Calculated properties

filled skutterudite EuRu4Sb12 was studied in r2SCAN0, where its ΔHf equals -0.51 eV per atom. VSb(PO4)2 (P21/m, monoclinic) was studied in r2SCAN+U, where its energy above the ground-state hull equals 79 meV atom⁻¹, its density equals 3.86 g cm⁻³ and its SOC-corrected formation energy equals -2.265 eV per atom. Within MACE-MPA-0 (machine-learned potential), intermetallic Mg4PdAg2 (R-3m, rhombohedral) is found to have a single-crystal elastic constant C44 of 20.11 GPa, a ν_VRH of 0.309, a speed of sound (longitudinal, polycrystalline) of 4.036 km s⁻¹, a transverse sound velocity vt of the polycrystalline aggregate of 2.122 km s⁻¹ and a Debye temperature from elastic wave velocities of 261.7 K. intermetallic Ca5Pd (Pmma, orthorhombic) was studied in r2SCAN meta-GGA, where its ε″ (interband, 0.5 eV) equals 87, its ε″ (interband, 0.75 eV) equals 40, its ε″ (interband, 1 eV) equals 20, its ε″ (interband, 1.25 eV) equals 14, its ε″ (interband, 1.5 eV) equals 10 and its ε″ (interband, 2 eV) equals 4.7. Tl5NpS5 (thallium neptunium sulfide) (P-1, triclinic) was studied in r2SCAN+rVV10, where its electron density-of-states effective mass equals 2.8 m0, its effective density of states in the conduction band at 300 K equals 1.2e+20 cm⁻³, its CB1–CB2 separation within the CBM spin channel equals 0.17 eV, its hole mass equals 1.4 m0, its valence band DOS mass equals 2.7 m0 and its VB effective density of states at 300 K equals 1.1e+20 cm⁻³. AcIO4 (P21/c, monoclinic) was studied in r2SCAN meta-GGA, where its energy above the ground-state hull equals 29 meV atom⁻¹, its cohesive energy Ec equals 4.52 eV per atom, its density equals 7.41 g cm⁻³ and its SOC-corrected formation energy equals -1.813 eV per atom. Within r2SCAN meta-GGA, Li2(OH)I (Pnma, orthorhombic) is found to have a closest O–H contact distance of 0.97 Å, a closest Li–O contact distance of 1.93 Å and a closest H–I contact distance of 2.75 Å. Te vacancy in LaCuTeS (P21/c) was studied in r2SCAN with HSE06 band edges (remark: further charges may be stable), where its charge-state transition level (0/2+) referenced to the VBM equals 0.77 eV and its charge-state transition level (0/2+) under the CBM equals 0.30 eV. Within r2SCAN+rVV10, (N2H6)(HPO3F)2 (C2/c) is found to have an elastic constant C46 of -2.2 GPa. intermetallic La3Ir (Pnma, orthorhombic) was studied in r2SCAN meta-GGA (remark: elastically unstable), where its elastic constant C11 equals 78.2 GPa, its elastic constant C12 equals 21.8 GPa, its elastic constant C13 equals 31.9 GPa, its elastic constant C22 equals 51.9 GPa, its elastic constant C23 equals 25.7 GPa and its elastic constant C33 equals 55.7 GPa. Within r2SCAN+rVV10, ordered Rb0.5K0.5AuS (Amm2, orthorhombic) is found to have an effective mass of electrons along the crystallographic a axis of 0.25 m0, a me*[001] of 0.87 m0 and an electron effective mass along the b axis of 0.96 m0. Gd3ONSe2 (C2/m, monoclinic) (at a temperature of 600 K) was studied in r2SCAN meta-GGA, where its κL equals 1.9 W/(m·K), its isotope-pure lattice thermal conductivity (LTC) equals 2.0 W/(m·K), its lattice thermal conductivity of a polycrystal with 100 nm grains equals 1.6 W/(m·K), its phononic thermal diffusivity equals 1.0 mm²/s, its CV equals 1.87 MJ/(m³ K) and its heat-capacity-weighted anharmonic phonon linewidth as a percentage of frequency equals 2.9. Within HSEsol, intermetallic Ir3RhCo6 (P3m1, trigonal) is found to have a magnetic moment per atom of 1.34 μB/atom. Within DFT (PBEsol), Nb4AlGeC2 (P-6m2, hexagonal) is found to have a DOS within ~0.2 eV of EF of 0.374 states/eV per atom, a shear modulus (VRH average) of 108.5 GPa, an E_Hill of 274.0 GPa, a single-crystal elastic constant C11 of 306.9 GPa, a single-crystal elastic constant C12 of 115.7 GPa and a single-crystal elastic constant C13 of 151.6 GPa. Within r2SCAN meta-GGA, SrCoSb2S5 (I4/mcm, tetragonal) is found to have a ΔHf of -0.68 eV per atom. S vacancy in SrCuScSe2S (Cmcm) was studied in DD-RSH-CAM (remark: further charges may be stable), where its charge-state transition level (0/2+) referenced to the VBM equals 0.94 eV and its charge-state transition level (0/2+) under the CBM equals 1.08 eV. Holes in intermetallic K2Pt (Fm-3m, cubic) was studied in HSE06 + SOC (remark: The holes are so heavy that they may hop rather than move in bands, which the calculation assumes), where its maximum power factor divided by relaxation time at 300 K equals 10 ×10¹⁰ W/(m K² s), its maximum power factor divided by relaxation time at 600 K equals 8.8 ×10¹⁰ W/(m K² s) and its maximum power factor divided by relaxation time at 900 K equals 7.5 ×10¹⁰ W/(m K² s). intermetallic Pd5Sn7 (I4mm, tetragonal) (-4.5% strain along [100], no Poisson relaxation) was studied in HSE06 hybrid DFT, where its DOS within ~0.4 eV of EF equals 0.273 states/eV per atom, its E_strain equals 22.32 meV atom⁻¹ and its longitudinal stress in uniaxial tension (+) or compression (−) equals -8.070 GPa. Within r2SCAN meta-GGA, intermetallic LaHfIr2Al (I-4m2, tetragonal) is found to have a plasma energy ħω_p of 3.70 eV, a root mean square (RMS) electron velocity on the Fermi surface of 4.12 ×10⁵ m/s, a bulk resistivity × electron mean free path of 15.9 ×10⁻¹⁶ Ω m², an ωp,min of 3.02 eV, a maximum plasma frequency of 3.99 eV and a product of bulk resistivity and mean free path (ρ0λ) along the optimal axis of 13.4 ×10⁻¹⁶ Ω m². Within r2SCAN meta-GGA, intermetallic TbCuAl (P-62m, hexagonal) is found to have a partial DOS of Tb 5d states at EF per eV and Tb atom of 0.93, a partial DOS of Cu 3d states at EF per eV and Cu atom of 0.097 and a partial DOS of Al 3p states at EF per eV and Al atom of 0.54. Within HSE06 hybrid DFT, an O vacancy defect in In2Ti2O7 (indium titanium oxide) (C2/m, monoclinic) (Wyckoff position 2c at (0, 0, 0.5)) (remark: further charges may be stable) is found to have a charge-state transition level (0/2+) referenced to the VBM of 3.85 eV and a charge-state transition level (0/2+) under the CBM of 1.01 eV. Ti3N (R-3c) was studied in r2SCAN meta-GGA, where its lowest optical-branch frequency at the BZ center (negative for an imaginary mode) equals 157.3 1/cm. TaNbSSe3 (P-3m1) (at 8 GPa) was studied in r2SCAN+D3(BJ), where its lattice parameter a equals 3.343 Å, its cell length c equals 23.71 Å, its density equals 7.858 g cm⁻³, its mean distance to the closest neighbouring atom equals 2.517 Å and its mean bond length between the Nb site and its 6 nearest neighbours equals 2.505 Å. CaF2-type NiSi2 ((110) in-plane biaxial strain of +1.5%) was studied in GFN1-xTB (tight binding), where its lowest optical-branch frequency at the BZ center (negative for an imaginary mode) equals 163.8 1/cm. MgZr2O5 (magnesium zirconium oxide) (Cmcm, orthorhombic) (at a temperature of 300 K) was studied in r2SCAN meta-GGA, where its cutoff frequency for 50% of the phonon heat transport in 100 nm grains equals 91 1/cm and its cutoff frequency for 90% of the phonon heat transport in 100 nm grains equals 299 1/cm. Within r2SCAN meta-GGA, Mg2VN3 (C2/c) is found to have an energy spacing of the two uppermost valence bands of 0.74 eV. ZnInGaSe4 (zinc indium gallium selenide) (I-4, tetragonal) was studied in r2SCAN+rVV10, where its highest lattice vibrational frequency equals 270 1/cm, its highest Γ-point LO phonon wavenumber equals 270 1/cm, its average phonon frequency ⟨ω⟩ equals 151 1/cm, its θD (from mean phonon frequency) equals 289 K, its maximum phonon gap equals 17 1/cm and its energy of zero-point lattice vibrations equals 28.0 meV atom⁻¹. Within PBE+D3, helvine (Be3Mn4Si3O12S) (remark: D3 may have made this false) is found to have a single-crystal elastic constant C33 of 159 GPa, a single-crystal elastic constant C44 of 50.6 GPa and a single-crystal elastic constant C66 of 50.6 GPa. CaMn2O3 (calcium manganese oxide) (Immm, orthorhombic) was studied in PBEsol+DMFT, where its maximum PM-phase persistent d-shell moment equals 4.855 Bohr magnetons and its maximum instantaneous local moment of a d shell equals 4.870 Bohr magnetons. n-butane (C4H10) ((001) in-plane biaxial strain of -1.2%) was studied in SCAN0, where its calculated bandgap energy equals 9.51 eV. Within r2SCAN meta-GGA, intermetallic ZrIrSn (P-62c, hexagonal) is found to have a product of resistivity and electron mean free path along the least favourable axis of 81.6 ×10⁻¹⁶ Ω m². Hg3WO6 (mercury tungsten oxide) (P-1, triclinic) (temperature: 300) was studied in Boltzmann equation in PET-MAD, on a structure that the potential relaxed and DFT didn't, where its average phonon linewidth as a percentage of frequency at 300 K from a BTE calculation with a machine learning potential (MLP) equals 10.97 %.